Calculations on Sr$_3$ZrHfTiO$_9$ (space group #38) with PET-OMAD-S (machine-learned potential) yield a volume of the conventional unit cell of 396.6 Å³ and a number of atoms in the cell of 30. Calculations on rock-salt SnSb (space group Fm-3m) with r2SCAN+rVV10 yield a unit cell volume (Z = 4) of 228.5 Å³ and a volume per atom of 28.56 Å³. With PBEsol+SOC, we obtain for Cs$_2$Na$_2$SeTe (space group #99) a conventional cell volume of 214.9 Å³ and a number of atoms in the cell of 6. Calculations on Ag7Mo4O16 (space group R-3m) with r²SCAN yield a unit cell volume (hexagonal axes) of 1181 Å³, a number of formula units Z of 3 and a volume per atom of 14.58 Å³. Calculations on MgHg$_2$Zn$_2$S$_5$ (space group #20) with HSE06 yield a unit cell volume of 911.3 Å³ and a number of formula units Z of 4. Calculations on TaAu (space group #129) with PBE yield a unit cell volume (4 atoms) of 71.48 Å³. Calculations on Au$_3$In (space group #59) with PET-MAD-S 1.6 (machine-learned potential) yield a unit-cell volume of 149.3 Å³ and a number of atoms in the cell of 8. With r2SCAN+rVV10, we obtain for CrO$_3$ (space group #12) a unit cell volume of 380.2 Å³ and a number of formula units Z of 8. Calculations on ScZrTi$_2$As$_2$ (space group #107) with r²SCAN yield a conventional cell volume of 213.4 Å³ and a number of formula units Z of 2. Calculations on Na$_2$YCl$_5$ (space group #63) with r2SCAN+rVV10 yield a volume of the unit cell of 936.0 Å³ and a number of atoms in the cell of 32. With PBEsol, we obtain for Lu$_4$N$_3$ (space group #217) a unit cell volume (56 atoms) of 845.6 Å³. Calculations on Ta$_3$Ge (space group #82) with PBEsol yield a unit-cell volume (32 atoms) of 543.9 Å³.